Computed values

We ran r2SCAN meta-GGA on Hf2AlSi3 [Amm2] and found that its 44 component of the elastic stiffness tensor in Voigt notation is 106 GPa, its 55 component of the elastic stiffness tensor in Voigt notation is 102 GPa and its 66 component of the elastic stiffness tensor in Voigt notation is 146 GPa.

When defect chalcopyrite zinc thiogallate is calculated with Boltzmann equation in r²SCAN, the ratio of coherence conductivity κc to total lattice thermal conductivity κL at 300 K (BTE with the r2SCAN functional) is 0.45 %, the lattice thermal conductivity anisotropy ratio κ_max/κ_min at 300 K (BTE, r2SCAN) is 1.33, the smallest principal value of the lattice thermal conductivity tensor at 300 K from the Boltzmann transport equation with r²SCAN is 13.67 W/mK, the mean ratio of phonon line width to phonon frequency at 300 K (DFT-BTE, r2SCAN) is 0.85 %, the mean κ_lat at T = 300 K obtained by solving the phonon Boltzmann equation with r2SCAN force constants is 15.19 W/mK and the r²SCAN κl,avg at T = 300 K and grain size d = 20 nm is 2.58 W/mK.

We ran r2SCAN meta-GGA on V4AuGeC2 [P-6m2] and found that its DOS(EF) is 0.65 per eV per atom.

When Pd9InPb2 [P-3m1] is calculated with PET-OMat-S (machine-learned potential), the GH is 43.20 GPa, the E_VRH is 116.6 GPa, the second-order elastic constant C11 is 196.6 GPa, the second-order elastic constant C12 is 100.6 GPa, the second-order elastic constant C13 is 90.57 GPa and the second-order elastic constant C33 is 204.5 GPa.

We ran r²SCAN+rVV10 on F-43m AlAs(110) on R-3m Ba3V2O8(01-12) and found that its work of interfacial separation is 1.31 J m⁻², its shortest nearest-neighbour distance across the interface is 1.85 Å and its interface dipole is 2.59 eV.

When chalcopyrite manganese germanium diphosphide (single point on the r2SCAN geometry) is calculated with r²SCAN0, the theoretical band gap is 2.7 eV.

We ran r²SCAN+rVV10 on BaRhAuBi2 [P21/m] and found that its cell volume per atom is 26 Å3/atom.

When NiGeTeO6 [P-31c] is calculated with r²SCAN+U, the average on-site force constant of Ni is 133 N/m, the average on-site force constant of Ge is 449 N/m, the average on-site force constant of Te is 780 N/m and the average on-site force constant of O is 269 N/m.

When V3B4 [Immm] is calculated with r2SCAN meta-GGA, the softest optical mode frequency at q = 0 (negative if unstable) is 250.0 cm-1.

We ran GGA-PBEsol on MgZrCuZn [F-43m] and found that its softest optical mode frequency at q = 0 (negative if unstable) is 126.8 cm-1.

We ran r2SCAN meta-GGA on Ca3Mg7Zn4 [C2/m] and found that its cell volume per atom is 23 Å3/atom.

When hydrogen at an interstitial site in Cu2GaAlO4 [P-3m1] is calculated with r²SCAN with HSE06 band edges, the (0/-1) level relative to the valence band maximum is 2.38 eV and the (0/-1) level's depth below the conduction band minimum is 0.51 eV.

When CaAg2 [Imma] is calculated with r²SCAN+D3(BJ)-ATM, the near-Fermi-level density of states (DOS, window half-width ≈ 0.2 eV) is 0.358 states/eV per atom.

When wurtzite AlP [P63mc] is calculated with r2SCAN meta-GGA (remark: without LO-TO splitting), the highest-frequency Γ mode without LO–TO splitting is 438 cm-1.

We ran r2SCAN meta-GGA on Sr5Ga2 [C2/c] and found that its 44 component of the elastic stiffness tensor in Voigt notation is 12.6 GPa, its 55 component of the elastic stiffness tensor in Voigt notation is 11.8 GPa, its 66 component of the elastic stiffness tensor in Voigt notation is 8.8 GPa, its 15 component of the elastic stiffness tensor in Voigt notation is 1.3 GPa, its 25 component of the elastic stiffness tensor in Voigt notation is 0.6 GPa and its 35 component of the elastic stiffness tensor in Voigt notation is -0.3 GPa.

We ran r²SCAN+rVV10 shifted to the HSE06 gap on OsOBr2 [Immm] and found that its zero-frequency electronic refractive index is 3.96, its electronic dielectric constant is 15.7, its Δn (long-wavelength limit) is 3.552, its Δn at 589 nm is 1.918 and its direct absorption onset at α = 1 μm⁻¹ is 1.79 eV.

When AgBi2InS5 [Cmc21] is calculated with r²SCAN shifted to the HSE06 gap with spin–orbit coupling, the na(589 nm) is 3.74, the nb(589 nm) is 3.71 and the refractive index at 589 nm for light polarized along c is 3.54.

When Sr3Zn2Si3 [Cmcm] is calculated with r2SCAN meta-GGA, the worst-axis resistivity scaling figure of merit ρ0 × λ is 51.2 ×10⁻¹⁶ Ω m².

We ran r²SCAN+rVV10 on Cmcm ScSi(111) on P-1 In4Sn3O12(01-1) (remark: this method failed a lab check: work of separation) and found that its work of interfacial separation is 2.12 J m⁻².

We ran rVV10 on the (001) surface plane of uranium arsenide [Fm-3m] (14.2-Å-thick slab) and found that its work function Φ is 3.8 eV.

When NiAgAu4 [P4/mmm] is calculated with r2SCAN meta-GGA, the total magnetic moment per atom is 0.0 μB/atom.

When a defect pair of hydrogen at an interstitial site and tantalum substituting for hafnium in hafnium oxide [Pca21] is calculated with HSE06 hybrid DFT (remark: some electrons of Ta_Hf–H_i(-5) may be the host's own; some electrons of Ta_Hf(-4) may be the host's own), the complex binding energy (isolated defects minus complex) for (Ta_Hf-H_i)′′′′′ from Ta_Hf′′′′ + H_i′ is 0.09 eV.

We ran r2SCAN meta-GGA on SrHg2O2Cl2 [P21/c] and found that its rigidity modulus is 19.0 GPa, its tensile modulus is 50.1 GPa, its lateral contraction ratio ν is 0.32, its calculated density is 6.80 g/cm3, its K is 45.2 GPa and its AU is 0.23.

When alpha-quartz germanium dioxide [P3121] is calculated with r2SCAN meta-GGA, the vibrational free energy F_vib at T = 50 K is 79 meV/atom, the vibrational free energy F_vib at T = 100 K is 78 meV/atom, the vibrational free energy F_vib at T = 200 K is 68 meV/atom, the vibrational free energy F_vib at T = 298 K is 52 meV/atom, the vibrational free energy F_vib at T = 600 K is -30 meV/atom and the vibrational free energy F_vib at T = 1000 K is -193 meV/atom.